Simulation summary

PBEsol gives NbO2 (space group Pnma, no. 62) a unit cell volume (Z = 4) of 150.8 Å³ and a volume per atom of 12.57 Å³.